{"formula": "Pd3InCu2", "sg": "P-3m1", "xc": "WC", "conventional cell volume (Z = 1) [Å³]": 89.02, "volume per atom [Å³]": 14.84}
{"formula": "Nb3F14", "sg": "C2/m", "xc": "DFT (r2SCAN)", "conventional cell volume (Z = 2) [Å³]": 473.6}
{"formula": "BaRhCoAs2", "sg": "F222", "xc": "DFT-PBEsol", "conventional cell volume (Z = 4) [Å³]": 394.2}
{"formula": "La2CoGa2", "sg": "C2/m", "xc": "DFT (r2SCAN)", "conventional cell volume (Z = 4) [Å³]": 457.6, "volume per atom [Å³]": 22.88}
{"formula": "MnCo2Al3", "sg": "P4/mmm", "xc": "DFT-PBEsol", "conventional cell volume (6 atoms) [Å³]": 69.93, "volume per atom [Å³]": 11.65}
{"formula": "Ni6InSn2", "sg": "C2/m", "xc": "DFT-PBEsol", "conventional cell volume (Z = 2) [Å³]": 246.3}
{"formula": "Nb3TiGe2Sn2", "sg": "P3m1", "xc": "DFT-PBEsol", "conventional cell volume [Å³]": 153.2, "number of formula units Z": 1}
{"formula": "Ga3PSb2", "sg": "P3m1", "xc": "DFT (r2SCAN)", "conventional cell volume (6 atoms) [Å³]": 155.4, "volume per atom [Å³]": 25.90}
{"formula": "Ba2PuHfO6", "sg": "R-3", "xc": "DFT (r2SCAN)", "conventional cell volume (hexagonal axes) [Å³]": 469.2, "number of formula units Z": 3, "volume per atom [Å³]": 15.64}
{"formula": "TiGeN2O", "sg": "Cc", "xc": "DFT-PBEsol", "conventional cell volume [Å³]": 310.6, "number of formula units Z": 4}
{"formula": "Zr15GaSi16", "sg": "C2", "xc": "DFT (LDA)", "conventional cell volume (Z = 2) [Å³]": 1082}
{"formula": "Ru2PtAl4", "sg": "R-3m", "xc": "DFT (r2SCAN)", "conventional cell volume (hexagonal axes) [Å³]": 310.9, "number of atoms in the cell": 21}